Calculated properties

NiZnGe in I4/mmm by r2SCAN -> formation energy -0.18 eV per atom
K₂O₂Pd in No. 71 by r2SCAN -> formation energy -1.20 eV per atom